Formula, Symmetry, Functional, Remark, Result
Na₂HgO₂(001) with an YGe(111) overlayer, -, r2SCAN+rVV10, this method failed a lab check: work of separation, work of separation 0.73 J m⁻²
Co₂GaGe, P4/mmm, r2SCAN meta-GGA, -, density of electronic states at εF 0.30 per eV per atom
monolayer GaSe on Rh(110), -, r2SCAN+rVV10, -, unrelaxed work of adhesion 1.23 J m⁻²; out-of-plane spacing between the 2D layer and the electrode 2.25 Å; work function Φ of the contact 4.52 eV
Li₃Ag₂AuAt₆, P31m, DFT (PBEsol), -, bulk elastic modulus 21 GPa
Sc₃Ni₂PdGa₃, P6̄2m, r2SCAN meta-GGA, -, electron occupation of the 4s subshell per gallium atom 1.2; occupied Ga 4s band centre relative to EF -6.67 eV; electron occupation of the 4p subshell per gallium atom 2.5; occupied Ga 4p band centre relative to EF -2.62 eV
Hf₄FeCoP₂, Pm, r2SCAN meta-GGA, -, mean Bader basin volume V_Bader of Hf 14.2 Å³; mean Bader basin volume V_Bader of Fe 17.3 Å³; mean Bader basin volume V_Bader of Co 16.9 Å³; mean Bader basin volume V_Bader of P 19.5 Å³
TiCo₄Al₃, I4/mmm, r2SCAN meta-GGA, -, formation energy from the elements -0.56 eV/atom
Li₃Mn₂TaS₆, C2/m, r2SCAN shifted to the HSE06 gap, -, calculated onset energy in excess of the band gap Eg 0.24 eV; photon energy hν at the 10 per micron onset of direct absorption 1.77 eV; direct contribution to the absorption coefficient at 589 nm 27 per μm; ideal PCE at 0.5 μm absorber thickness (direct transitions only) 28.1 %
C₁₄H₁₂O₂, P1̄, r2SCAN+rVV10 shifted to the HSE06 gap, -, zero-frequency electronic refractive index 1.76; electronic part of the relative permittivity (εel) 3.09; refractive index n (λ = 589 nm) 1.80; Δn(λ → ∞) 0.347; optical anisotropy Δn (589 nm) 0.393; Abbe value 22
La₂ScZrAs₄, P2/m, r2SCAN meta-GGA, -, ε2 at 3 eV excluding the intraband (Drude) term 11; ε2 at 5 eV excluding the intraband (Drude) term 9.9
HfN(100) contact to Cs₂ZrCl₆(100), -, r2SCAN+rVV10 with HSE06 band edges, this method failed a lab check: a barrier's change between two metals on one substrate, barrier height ΦBn 0.408 eV; barrier height ΦBp 4.52 eV
B2 TmMg, -, r2SCAN meta-GGA, 4f levels left out, calculated Eg 0.00 eV